First-principles data

With DFT-r2SCAN, we obtain for As2S2Sr5 [P2_1/c, No. 14] a net spin moment of 0.00 μB/atom.

With DFT-r2SCAN, we obtain for Mg4S2Se5TeZn4 [I-42m, No. 121] a net spin moment of 0.00 μB/atom.

Calculations on Rh2Sr3 [Cmmm, No. 65] with DFT-r2SCAN yield a net spin moment of 0.12 μB/atom.

With r²SCAN+rVV10, we obtain for Br2EuHg [R-3m, No. 166] a net spin moment of 1.75 μB/atom.

With DFT-r2SCAN, we obtain for CoInRhZr [F-43m, No. 216] a net spin moment of 0.00 μB/atom.

With DFT-r2SCAN, we obtain for filled beta-Mn-type Mo3NNi2 a net spin moment of 0.00 μB/atom.

Calculations on Cr2N5TiZr2 [R3m, No. 160] with DFT-r2SCAN yield a net spin moment of 0.46 μB/atom.

With r²SCAN+U+rVV10, we obtain for K2VCl4F [P4/mmm] a net spin moment of 0.00 μB/atom.

Calculations on GeN2Sb4SiTa8 [I422, No. 97] with DFT-r2SCAN yield a net spin moment of 0.00 μB/atom.

Calculations on FeMn2Zn [P4mm, No. 99] with DFT-r2SCAN yield a net spin moment of 0.00 μB/atom.

With r²SCAN+U, we obtain for Bi3Fe4LaO12 [Pm, No. 6] a net spin moment of 0.00 μB/atom.

With LDA (VWN), we obtain for Au7Mn2 [P-31m] (remark: not the ground state) a net spin moment of 0.92 μB/atom.